Simulation summary

Q: What does r²SCAN give for Ba2Ni5Si4 [C2/m]?
A: The Fermi-level DOS projected onto Ba 5d orbitals (per eV per Ba atom) is 0.46, the Fermi-level DOS projected onto Ni 3d orbitals (per eV per Ni atom) is 0.46 and the Fermi-level DOS projected onto Si 3p orbitals (per eV per Si atom) is 0.37.